CuInCr4S8 (space group R3m); r2SCAN; Vzz at the Cu nucleus: -0.54 ×10²¹ V/m²; EFG asymmetry parameter η at the Cu site: 0.00; size of the Cu NMR quadrupolar coupling CQ: 2.85 MHz; frequency of the uppermost Cu NQR line: 1.43 MHz; Vzz at the In nucleus: -1.65 ×10²¹ V/m²; EFG asymmetry parameter η at the In site: 0.00
ordered Hf0.5Zr0.5O2 (space group Pc), Si–Sc defect pair (Si_{Hf}–Sc_{Hf}), an ordered alloy; HSE06 (remark: some electrons of Sc_Hf–Si_Hf(-2) may be the host's own); binding energy (Sc_{Hf}^- + Si_{Hf}^- -> (Sc_{Hf}-Si_{Hf})^2-, energy cost of separating the pair): 0.05 eV
YLa (space group P-6m2); rSCAN; mean density of states in a window of roughly ±0.2 eV centred on EF: 1.969 states/eV per atom; mean Fermi speed: 2.731 10⁵ m/s
Y4TaN5 (space group I4); r2SCAN; cell volume per atom: 14 Å³/atom
La3Au2Al7 (space group R-3m); r2SCAN; DOS at the Fermi level: 0.44 per eV per atom
body-centered tetragonal In(001) grown on rock-salt MgO(100); r2SCAN+rVV10; smallest cross-interface atomic separation: 2.89 angstrom; interface dipole potential step ΔV: 0.719 eV
MgIrBr6 (space group C2/m); r2SCAN+rVV10; mean Bader basin volume V_Bader of Mg: 5.8 Å³; mean Bader basin volume V_Bader of Ir: 15.8 Å³; mean Bader basin volume V_Bader of Br: 34.1 Å³
Y6Ga2Al (space group P-62m), (10-10) surface, 6.7 Å film; HSE12s; calculated electronic band gap: 0.0 eV
YCo3Ni2 (space group P6/mmm); r2SCAN; bulk modulus B0: 137 GPa
SrFe2SiO5 (space group P-1); r2SCAN+U; cell volume per atom: 13 Å³/atom
1T-ZrSe2 (space group P-3m1), Hf substitutional on Zr (Hf_{Zr}), in the growth that favours it most; r2SCAN+rVV10 with HSE06 band edges; defect formation energy of the 0 charge state for EF at the valence band edge: -0.01 eV
C14 Mo2Co3Si; r2SCAN; E_form: -0.2 eV per atom
CuAsSe (space group P-3m1); HSE06; calculated electronic band gap: 0.0 eV
Heusler UNi2In; PBEsol; unit-cell parameter a: 6.380 angstrom; theoretical density: 12.03 g/cm^3; mean nearest-neighbor separation: 2.763 angstrom
C12H23NO4 (space group Cc); r2SCAN+rVV10; mean Bader basin volume V_Bader of C: 7.7 Å³; mean Bader basin volume V_Bader of H: 6.1 Å³; mean Bader basin volume V_Bader of O: 17.3 Å³; mean Bader basin volume V_Bader of N: 10.6 Å³
SmCrO4 (space group I4122); r2SCAN+U; Curie temperature excluding 4f moments: 33 K; mean-field ordering temperature excluding 4f moments: 46 K; Weiss constant θ without 4f-electron moments: 46 K; energy span of the magnon dispersion: 46 meV; spin-wave stiffness constant D: 77 meV Å²; exchange stiffness: 0.37 pJ/m
C15H8O7S (space group P-1); r2SCAN+rVV10; E above hull: 311 meV atom⁻¹; E_coh: 5.38 eV per atom; theoretical density: 1.82 g/cm^3
hexagonal BN, H–N defect pair (H_{i}–N_{B}); PBE0; (+/0) donor level above the valence band: 2.86 eV
PaHICl (space group R3m); HSE06; calculated smallest direct band-gap energy Eg,dir: 0.28 eV
Pr3OsO7 (space group Cmcm); r2SCAN; mean Bader basin volume V_Bader of Pr: 17.0 Å³; mean Bader basin volume V_Bader of Os: 10.8 Å³; mean Bader basin volume V_Bader of O: 13.7 Å³
double perovskite Ba2MgWO6 (space group Fm-3m); PBE+U; low-frequency dielectric constant: 25 [measured: static permittivity 20 (perovskite, ceramic, microwave frequency)]
La2MgRh4Si3 (space group P-4m2); r2SCAN; ε2 at 3 eV excluding the intraband (Drude) term: 13; ε2 at 5 eV excluding the intraband (Drude) term: 7.9
K2CaCl4 (space group C2/m), +2% biaxial strain in the (010) plane; HSE06; calculated lowest direct band-gap energy E_dir: 6.409 eV
CaGaAlS4 (space group Cmcm); r2SCAN shifted to the HSE06 gap; index of refraction along a at a wavelength of 589 nm: 2.17; refractive index at 589 nm for light polarized along b: 2.25; n (E ∥ c, λ = 589 nm): 2.24